Simulation summary

Formula, Symmetry, Theory, Result
TiAlTeSe₂Cl, P3̄m1, r2SCAN+D4, volume of the unit cell (12 atoms) 311.9 Å³
AlInO₃, C2/m, PBEsol, volume of the unit cell (20 atoms) 218.4 Å³
NbTaAl₂Se₈, C2/m, LDA, volume of the unit cell 503.1 Å³; number of formula units Z 2; volume per atom 20.96 Å³
Ni₅V, C2/m, PET-OMat-S (machine-learned potential), volume of the unit cell (Z = 2) 132.2 Å³
Ce2TiAlO6, R-3, MACE-MPA-0 (machine-learned potential), "volume of the unit cell (hexagonal axes, 30 atoms) 345.2 Å³"
ZnTa2Se6, P42/mnm, SevenNet-0 (machine-learned potential), volume of the unit cell 435.3 Å³; number of formula units Z 2
Ti₆Ge₂Ta, P6̄2m, r2SCAN, volume of the unit cell 153.1 Å³; number of atoms in the cell 9
Co₂Cu₃Mo, P6̄m2, PET-OMat-S (machine-learned potential), volume of the unit cell 74.42 Å³; number of formula units Z 1